{"formula": "LaNiGeH", "sg": "P4/nmm", "case": "(103)-oriented surface, no spin", "xc": "r²SCAN", "vacuum work function [eV]": 3.38}
{"formula": "Li6Cd5SnSb4", "sg": "I-4", "case": "(210)-oriented surface", "xc": "r²SCAN+rVV10", "vacuum work function [eV]": 4.34}
{"formula": "HfTaAl6", "sg": "P4/mmm", "case": "(112) surface", "xc": "r²SCAN", "vacuum work function [eV]": 4.13}
{"formula": "LaScPt2Zn", "sg": "I-4m2", "case": "(100)-oriented surface, 6.1 Å film", "xc": "MS-B86bl", "vacuum work function [eV]": 3.37}
{"formula": "RuO2 (ruthenium oxide)", "sg": "Pa-3", "case": "(100)-oriented surface, O-terminated, with Ru beneath", "xc": "r²SCAN", "vacuum work function [eV]": 5.21, "experiment": "RuO2 (tetragonal, P42/mnm): work function = 5.2 eV"}
{"formula": "Ti2Ru3As2", "sg": "R3m", "case": "(01-12) surface, ending in As over As and 2 Ru", "xc": "r²SCAN", "vacuum work function [eV]": 5.10}
{"formula": "TiNbGaC", "sg": "P-6m2", "case": "(10-10)-oriented surface, terminated by Ga (out of Ti2Ga), with 2 Nb (out of Nb2Ga) and 2 C beneath", "xc": "r²SCAN", "vacuum work function [eV]": 4.18}
{"formula": "LaMg2Ni2", "sg": "C2/m", "case": "(100)-oriented surface, La-terminated, with Mg beneath", "xc": "r²SCAN", "vacuum work function [eV]": 2.62}